With HSE06 hybrid DFT, we obtain for the (10-110) surface plane of TbTlS<sub>2</sub> (#166) (outermost layer S, subsurface TlTb, from the bulk band edges) (remark: 4f levels left out) a surface electron affinity of 2.80 eV.
With r2SCAN+rVV10, we obtain for the (110) surface plane of TaAg<sub>3</sub>Te<sub>4</sub> (#215) (outermost layer half a layer of Ag<sub>2</sub>Te<sub>2</sub>, subsurface AgTaTe<sub>2</sub>, from the bulk band edges) a surface electron affinity of 3.15 eV.